Computed values

Within r²SCAN0, LiMg<sub>7</sub>IO<sub>32</sub>S<sub>7</sub> (P1) is found to have a unit cell volume (Z = 1) of 534.2 Å³ and a volume per atom of 11.13 Å³.
Within DFT (LDA), D022 titanium trialuminide (I4/mmm) is found to have a volume of the conventional unit cell of 120.0 Å³ and a number of formula units Z of 2.
Within DFT-PBEsol, zirconium nitride (ZrN) (P6<sub>3</sub>/mmc) is found to have a cell volume of 47.20 Å³, a number of formula units Z of 2 and a volume per atom of 11.80 Å³.
Within Stillinger-Weber (force field), Cd2ZnSe3 (I-4m2) is found to have a conventional cell volume (12 atoms) of 311.2 Å³.
ordered Ge<sub>0.125</sub>Si<sub>0.875</sub>C (P3m1) was studied in GFN1-xTB (tight binding), where its cell volume V (16 atoms) equals 182.6 Å³.
BaSrRu2O6 (P4/mmm) was studied in DFT-PBE, where its unit cell volume equals 128.3 Å³ and its number of atoms in the cell equals 10.
Within PET-OMAD-S (machine-learned potential), In2ScAlN4 (Pm) is found to have a unit cell volume of 110.6 Å³, a number of formula units Z of 1 and a volume per atom of 13.83 Å³.
GaBNP (P3m1) was studied in PET-MAD-S 1.6 (machine-learned potential), where its volume of the conventional unit cell (4 atoms) equals 47.11 Å³.